Computed values

AM05 predicts that TiW2 in Fd-3m has a unit-cell volume (24 atoms) of 399.8 Å³. PET-MAD-S 1.6 (machine-learned potential) predicts that ScSb₂S₄I in P4/mmm has a unit-cell volume (Z = 1) of 251.8 Å³. DFT (r2SCAN) predicts that TiCr₂MnO₈ in Cm has a unit-cell volume of 265.7 Å³ and a number of formula units Z of 2. DFT (r2SCAN) predicts that Ga₄Rh₂O₉ in P-3c1 has a unit-cell volume of 300.9 Å³ and a number of formula units Z of 2.